Simulation summary

formula	space group	case	functional	remark	result	experiment
Ga2O3	P6_3/mmc	(11-22) surface	r2SCAN meta-GGA	-	surface energy γ 1.43 J/m²	-
C6H8AgBF4N4	P-1	-	r2SCAN+rVV10	-	DOS effective mass md* of the conduction band 4.1 m₀; conduction band effective density of states Nc at 300 K 2.1e+20 per cm³; E_CB2 − E_CB1 0.25 eV; mh* 2.6 m₀; hole DOS effective mass 4.2 m₀; effective density of states for holes at T = 300 K 2.2e+20 per cm³	-
VRhIrGa	I-4m2	-	r2SCAN meta-GGA	-	450 nm reflectance 62 %; 550 nm reflectance 58 %; 633 nm reflectance 55 %; 650 nm reflectance 55 %	-
Zn2SiO4	R-3	-	r2SCAN with independent particles and HSE06's gap, where absorption reaches 1 per μm	0.35 eV above the gap	threshold energy hν for an absorption coefficient of 1 per micron 5.14 eV	-
Al6Ge5	R-3c	-	r2SCANh	-	computed min. direct gap 1.323 eV	-
Ni6BAs2	P-62m	-	r2SCAN meta-GGA	-	modulus of rigidity (G) 74.9 GPa; Young's modulus (Y) 200 GPa; Poisson coefficient 0.33; ρ 8.73 g/cm^3; bulk modulus under hydrostatic loading 197 GPa; AU 0.62	-
NaHgAs	P-62m	-	r2SCAN+rVV10	-	modulus of rigidity (G) 18 GPa; Young's modulus (Y) 48 GPa	-
alpha-As2Te3	C2/m	-	HSE06+D3(BJ)	-	computed min. direct gap 0.800 eV	band gap 1.0 eV (298 K)
LaCuGa3	Fmm2	-	GGA-PBEsol	-	a 6.001 Å; unit-cell parameter b 6.007 Å; cell parameter along the c axis 10.31 Å; ρ 7.358 g/cm^3; average nearest-neighbor distance ⟨dNN⟩ 2.557 Å; mean nearest-neighbour (NN) distance of gallium for a coordination number of 4 2.555 Å	-
Be2SeS	P-4m2	-	r2SCAN meta-GGA	-	ω_max 647 cm⁻¹; DOS-weighted average phonon frequency ωav 363 cm⁻¹; first-moment Debye temperature 697 K; largest phonon DOS gap 137 cm⁻¹; zero-point energy correction 67.5 meV atom⁻¹; heat capacity per unit mass at constant volume and 298 K 0.587 J/g·K	-
La4Cu6MnS10	P-1	-	GGA-PBEsol	-	formation energy from the elements -1.23 eV/atom	-
WC-type MoN	P-6m2	isolated Cu solute atom	r2SCAN meta-GGA	it replaces Mo	ΔH_soln (at solute saturation) 0.56 eV; volume difference relative to the pure host -1.1 Å³ per solute atom	-
Ba3Al2ZrO8	P-3m1	-	r2SCAN meta-GGA	-	energy above the convex hull 48 meV atom⁻¹; E_coh 6.29 eV/atom; ρ 5.33 g/cm^3	-
Gd3CuO6	Cmc2_1	(221) surface	r2SCAN meta-GGA	may be polar	surface energy γ 1.02 J/m²	-
Zr2CuAg	Pmma	-	r2SCAN meta-GGA	-	mean atoms-in-molecules (AIM) basin volume for Zr 17.9 Å³; mean atoms-in-molecules (AIM) basin volume for Cu 17.6 Å³; mean atoms-in-molecules (AIM) basin volume for Ag 20.4 Å³	-
ScZr3Sn2	P-4m2	-	r2SCAN meta-GGA	-	normalized volume derivative of the magnetic moment, (V/M)(dM/dV) 1.31; bulk modulus under hydrostatic loading 97.2 GPa	-